{"formula": "monoclinic Ta4Ni3S16", "sg": "C2/m", "xc": "HSE06 hybrid DFT", "computed band gap E_g [eV]": 0.00}
{"formula": "Ba7B4Se13", "sg": "C2/c", "xc": "r2SCAN+rVV10", "splitting of the top two valence bands [eV]": 0.00}
{"formula": "cubic Sr2MnScO6", "sg": "Fm-3m", "xc": "r2SCAN+U", "stiffness coefficient c11 [GPa]": 324, "stiffness coefficient c12 [GPa]": 82.0, "stiffness coefficient c44 [GPa]": 81.1}
{"formula": "orthorhombic Ca3Ag2Zn9", "sg": "Immm", "xc": "r2SCAN meta-GGA", "number of electrons in occupied 4d states per Ag atom": 9.9, "E_F-referenced center of mass of the occupied Ag 4d partial DOS [eV]": -5.14, "number of electrons in occupied 3d states per Zn atom": 10, "E_F-referenced center of mass of the occupied Zn 3d partial DOS [eV]": -7.48}
{"formula": "cubic MgIrZn2", "sg": "Fm-3m", "xc": "r2SCAN meta-GGA", "remark": "with spin-orbit coupling", "formation energy with respect to competing phases [meV/atom]": 65}
{"formula": "tetragonal MnCuAl2", "sg": "P4/mmm", "xc": "r2SCAN meta-GGA", "lightness in the CIE L*a*b* color space": 81, "a*": 0.00, "b* (CIELAB color)": -2, "colour coordinate C* (CIELAB)": 2}
{"formula": "orthorhombic CaAu2GeSe4", "sg": "I222", "xc": "r2SCAN+rVV10", "formation energy from the elements [eV atom⁻¹]": -0.65}
{"formula": "triclinic Be2Al2Si2P5N", "sg": "P1", "xc": "r2SCAN meta-GGA", "directionally averaged long-wavelength refractive index": 2.922}
{"formula": "Pd2Bi", "sg": "Cmc21", "xc": "r2SCAN meta-GGA", "density of states at the Fermi level [per eV per atom]": 0.27}
{"formula": "orthorhombic VFePd4", "sg": "Cmmm", "case": "fixed NbFePd4 cell", "xc": "DFT (PBEsol)", "remark": "doubtful", "computed band gap E_g [eV]": 0.00}
{"formula": "monoclinic Zr5MoN6", "sg": "C2/m", "xc": "r2SCAN meta-GGA", "shear modulus μ [GPa]": 143, "modulus of elasticity [GPa]": 366, "Poisson's ratio (μ)": 0.27, "crystallographic density D_x [g/cm³]": 7.51, "incompressibility K [GPa]": 270, "elastic anisotropy (universal index)": 0.66}
{"formula": "Sc2C3N6", "sg": "R-3c", "case": "at 5 GPa", "xc": "r2SCAN meta-GGA", "hole effective mass (harmonic mean over directions) [m_e]": 1.401}
{"formula": "orthorhombic VWNiIr", "sg": "Pmmm", "xc": "r2SCAN meta-GGA", "plasma energy ħω_p [eV]": 5.60, "RMS Fermi velocity [×10⁵ m/s]": 5.41, "bulk resistivity × electron mean free path [×10⁻¹⁶ Ω m²]": 9.17, "smallest principal plasma frequency [eV]": 5.45, "max. plasma freq. [eV]": 5.80, "ρ_0λ along the best axis [×10⁻¹⁶ Ω m²]": 8.46}
{"formula": "orthorhombic TiW3CN3", "sg": "Pmm2", "xc": "DFT (PBEsol)", "compression modulus [GPa]": 379}
{"formula": "CaY2O2", "sg": "I4/mmm", "case": "(100) surface, 7.8 Å film", "xc": "DFT-LDA", "electron work function [eV]": 2.78}
{"formula": "orthorhombic CuSiO3 (copper(II) metasilicate)", "sg": "Pmma", "case": "+1.5% [010] uniaxial strain", "xc": "rVV10", "remark": "not the ground state", "maximum local spin moment [μ_B]": 0.665, "strain energy [meV/atom]": 2.605, "tension-positive uniaxial stress [GPa]": 4.713}
{"formula": "rhombohedral Cs3Ag3P2", "sg": "R-3m", "xc": "PBEsol, with HSE06's band energies", "acoustic scattering fraction of the p-type resistivity ρ_ac/ρ (nearest 5%) [%]": 5, "τ_m (holes) [fs]": 4, "c-axis hole mobility (tetragonal, trigonal or hexagonal crystal) [cm² V⁻¹ s⁻¹]": 6, "full-matrix-element hole mobility along the axis where it is largest [cm² V⁻¹ s⁻¹]": 6, "p-type Seebeck coefficient magnitude predicted by that model for 10¹⁸ carriers/cm³ [μV K⁻¹]": 610, "hole density-of-states effective mass (HSE06 bands) [m_e]": 3.97}
{"formula": "CuAlP2Se6", "sg": "R3", "case": "As on Se's site, site 9b at 0.03 0.65 0.98, in the growth that favours it most", "xc": "r2SCAN+rVV10 with HSE06 band edges", "defect formation energy E^f for a mid-gap Fermi level [eV]": 1.11}
{"formula": "tetragonal CeOCl (cerium(III) oxychloride)", "sg": "P4/nmm", "xc": "r2SCAN+U and HSE06", "wavenumber ν̃ of the most intense IR line [cm^-1]": 294, "maximum IR mode intensity [km/mol]": 1243, "total infrared intensity [km/mol]": 1901, "highest infrared-active longitudinal optical mode frequency [cm^-1]": 541}
{"formula": "hexagonal ScH2Br3", "sg": "P6_3/mmc", "xc": "r2SCAN+rVV10", "volume per atom [Å³ per atom]": 26.2}
{"formula": "monoclinic EuAt2·2H2O", "sg": "C2/c", "xc": "r2SCAN meta-GGA", "number of electrons in occupied 1s states per H atom": 0.4, "H 1s-band center vs. VBM (occupied states) [eV]": -10.58, "number of electrons in occupied 6p states per At atom": 5.4, "At 6p-band center vs. VBM (occupied states) [eV]": -3.13}
{"formula": "monoclinic KAlTe2", "sg": "C2/c", "xc": "r2SCAN+rVV10", "E_above_hull [meV/atom]": 10, "cohesive energy E_c [eV atom⁻¹]": 3.36, "crystallographic density D_x [g/cm³]": 3.80, "heat of formation with spin-orbit effects included [eV atom⁻¹]": -0.935}
{"formula": "Y3Cu2", "sg": "P4/mbm", "xc": "r2SCAN+rVV10", "crystallographic density D_x [g/cm³]": 5.64, "formation energy with respect to competing phases [meV/atom]": 68, "cohesive energy E_c [eV atom⁻¹]": 4.38, "DOS at the Fermi level [per eV per atom]": 1.36}
{"formula": "monoclinic CsTaPS6", "sg": "P2_1/c", "xc": "r2SCAN+rVV10", "nearest-neighbour P–S distance [Å]": 1.98, "shortest S–S bond length [Å]": 2.07, "nearest-neighbour Ta–S distance [Å]": 2.19, "nearest-neighbour Cs–S distance [Å]": 3.45}